Simulation summary

Q: What does r²SCAN give for Zr6CrSi2 (P-62m)?
A: The E_above_hull is 136 meV per atom, the cohesive energy per atom is 5.63 eV/atom, the density of states at the Fermi level is 0.79 per eV per atom, the bare linear specific-heat coefficient γ_b is 16.83 mJ/(mol K²) and the D_calc is 6.07 g/cm^3.

Task: estimate the r²SCAN result for La8ZnAl2 (Immm).
Answer: E_above_hull 84 meV per atom, cohesive energy per atom 3.82 eV/atom, density of states at the Fermi level 1.08 per eV per atom, bare linear specific-heat coefficient γ_b 28.0 mJ/(mol K²) and D_calc 5.98 g/cm^3

Q: What does r²SCAN give for Sc13Mg3 (Amm2)?
A: The E_above_hull is 40 meV per atom, the cohesive energy per atom is 3.57 eV/atom, the density of states at the Fermi level is 1.00 per eV per atom, the bare linear specific-heat coefficient γ_b is 37.6 mJ/(mol K²) and the D_calc is 2.78 g/cm^3.

Q: What does r²SCAN give for Ba2Au7Ge (P-4m2)?
A: The E_above_hull is 69 meV per atom, the cohesive energy per atom is 3.69 eV/atom, the density of states at the Fermi level is 0.26 per eV per atom, the bare linear specific-heat coefficient γ_b is 6.2 mJ/(mol K²), the D_calc is 11.73 g/cm^3 and the heat of formation with spin-orbit effects included is -0.493 eV/atom.

Q: What does r²SCAN give for ScPdCuGa (F-43m)?
A: The E_above_hull is 53 meV per atom, the cohesive energy per atom is 4.33 eV/atom, the density of states at the Fermi level is 0.48 per eV per atom, the bare linear specific-heat coefficient γ_b is 4.56 mJ/(mol K²) and the D_calc is 7.73 g/cm^3.

Q: What does r²SCAN give for Mn5Co (Cmmm)?
A: The E_above_hull is 58 meV per atom, the cohesive energy per atom is 3.53 eV/atom, the density of states at the Fermi level is 0.62 per eV per atom, the bare linear specific-heat coefficient γ_b is 8.82 mJ/(mol K²) and the D_calc is 6.79 g/cm^3.

Task: estimate the r²SCAN result for ErNi4Au (F-43m).
Answer: E_above_hull 12 meV per atom, density of states at the Fermi level 0.84 per eV per atom, bare linear specific-heat coefficient γ_b 11.82 mJ/(mol K²), D_calc 12.21 g/cm^3, total magnetic moment μ_tot excluding 4f electrons 1.34 μB per formula unit and heat of formation with spin-orbit effects included -0.392 eV/atom

Q: What does r²SCAN give for ordered Ba0.375Sr0.5Ca0.125 (Immm)?
A: The E_above_hull is 80 meV per atom, the cohesive energy per atom is 1.86 eV/atom, the density of states at the Fermi level is 0.52 per eV per atom, the bare linear specific-heat coefficient γ_b is 1.22 mJ/(mol K²) and the D_calc is 2.80 g/cm^3.

Q: What does r²SCAN give for ScHf2Ir3 (P4/mmm)?
A: The E_above_hull is 54 meV per atom, the cohesive energy per atom is 7.38 eV/atom, the density of states at the Fermi level is 0.53 per eV per atom, the bare linear specific-heat coefficient γ_b is 7.56 mJ/(mol K²), the D_calc is 15.82 g/cm^3 and the heat of formation with spin-orbit effects included is -1.018 eV/atom.

Q: What does r²SCAN give for TaWAl6 (P4/mmm)?
A: The E_above_hull is 32 meV per atom, the cohesive energy per atom is 4.94 eV/atom, the density of states at the Fermi level is 0.40 per eV per atom, the bare linear specific-heat coefficient γ_b is 7.60 mJ/(mol K²), the D_calc is 7.16 g/cm^3 and the heat of formation with spin-orbit effects included is -0.241 eV/atom.

Task: estimate the r²SCAN result for RhIn2Sn (Cmcm).
Answer: E_above_hull 118 meV per atom, cohesive energy per atom 3.64 eV/atom, density of states at the Fermi level 0.33 per eV per atom, bare linear specific-heat coefficient γ_b 3.16 mJ/(mol K²), D_calc 8.91 g/cm^3 and heat of formation with spin-orbit effects included -0.266 eV/atom

Q: What does r²SCAN give for Ce2Ir2Pb (P4/mbm)?
A: The E_above_hull is 3 meV per atom, the cohesive energy per atom is 5.77 eV/atom, the density of states at the Fermi level is 0.91 per eV per atom, the bare linear specific-heat coefficient γ_b is 10.70 mJ/(mol K²), the D_calc is 13.04 g/cm^3 and the heat of formation with spin-orbit effects included is -0.747 eV/atom.